Calculations on Sc$_4$GaN$_5$ (space group I$\bar{4}$m2) with PBEsol (remark: doubtful) yield a CBM effective mass of 0.93 m0.

With r2SCAN, we obtain for Cd2MnS3 (space group Cm) a CBM effective mass of 0.25 m0.

With r2SCAN, we obtain for Ba4La2Cu2O9 (space group P-4n2) a CBM effective mass of 3.40 m0.

With r2SCAN+U, we obtain for Li$_4$CuCo$_5$O$_{12}$ (space group C2/m) a CBM effective mass of 22.00 m0.